Simulation summary

We ran PET-OMAD-S (machine-learned potential) on delafossite ScCuO<sub>2</sub> (#166) (remark: without LO-TO splitting) and found that its top zone-centre optical mode is 686 cm^-1.

When fluorite-type PtAl<sub>2</sub> (#225) (+4.5% biaxial strain in (110), no Poisson relaxation) is calculated with MEAM (force field) (remark: without LO-TO splitting), the top zone-centre optical mode is 357 cm^-1.